Simulation summary

Formula; Space group; System; Functional; Result
C₉H₁₄Br₅Cu₂N; P1̄; -; r2SCAN+rVV10; "elastic constant C44 6.7 GPa; elastic constant C55 4.8 GPa; elastic constant C66 5.6 GPa; elastic constant C14 1.5 GPa; elastic constant C15 -2.4 GPa; elastic constant C16 -3.7 GPa"
Y3O2F5; Pnma; at 600 K; r2SCAN; "phononic part of the thermal conductivity for heat flow along the crystallographic a axis 2.2 W/(m K); κ_L,b 1.4 W/(m K); c-axis phonon thermal conductivity k_ph 1.7 W/(m K)"